Computed values

orthorhombic HgCd₂Te₂Se (Cmc2₁), (010) slab, terminated by HgTe₂Se over 2 Cd; r2SCAN+rVV10; Te surface-atom displacement along the outward normal, referenced to the slab center: 0.28 Å; Hg surface-atom displacement along the outward normal, referenced to the slab center: -0.66 Å; Se surface-atom displacement along the outward normal, referenced to the slab center: 0.12 Å
NaCl-type lanthanum antimonide, (111) slab, terminated by a half-occupied layer of La over Sb; r2SCAN+rVV10; La surface-atom displacement along the outward normal, referenced to the slab center: -0.41 Å
tetragonal Cr₅B₂P (I4/mcm), (001) slab, terminated by a half-occupied layer of P over 2 Cr; r2SCAN; P surface-atom displacement along the outward normal, referenced to the slab center: 0.00 Å
A-type Y2O3 (P-3m1), (01-11) surface, ending in O over Y; r2SCAN; O surface-atom displacement along the outward normal, referenced to the slab center: 0.00 Å